First-principles data

According to N12, Ta2AlB in P63/mmc has a unit cell volume (Z = 2) of 119.2 Å³.
At the HSE level, In₃GaP₂As₂ in No. 5 (remark: doubtful: the cell may not be fully relaxed) shows a unit cell volume of 825.4 Å³ and a number of formula units Z of 4.
According to GGA-PBEsol, Sc₄CSeS₂ in No. 67 has a unit cell volume of 535.8 Å³ and a number of atoms in the cell of 32.
According to AM05, ordered Si₀.₅Sn₀.₅ in No. 216 has a unit cell volume (8 atoms) of 216.6 Å³.
According to PET-OMat-S (machine-learned potential), CoPd in P-3m1 has a unit cell volume (6 atoms) of 79.65 Å³.
At the r²SCAN level, MgAl₂GeO₆ in No. 148 shows a unit cell volume (hexagonal axes, Z = 3) of 298.1 Å³ and a volume per atom of 9.937 Å³.
At the GGA-PBE level, TaSbO5 in Pm shows a unit cell volume of 98.88 Å³ and a number of atoms in the cell of 7.
According to PET-OMAD-S (machine-learned potential), ordered Ga₀.₇₅Al₀.₂₅N in No. 26 has a unit cell volume of 178.4 Å³ and a number of atoms in the cell of 16.
According to r²SCAN, CeV₂Al₂₀ in No. 227 has a unit cell volume (Z = 8) of 2997 Å³.
According to r²SCAN, Sc₅TiIn₆ in No. 71 has a unit cell volume (Z = 2) of 522.5 Å³.
According to r²SCAN, Ti₂TaVN₆ in No. 63 has a unit cell volume (Z = 4) of 449.2 Å³ and a volume per atom of 11.23 Å³.
At the r²SCAN level, Re12Os17 in I-43m shows a unit cell volume (58 atoms) of 853.8 Å³ and a volume per atom of 14.72 Å³.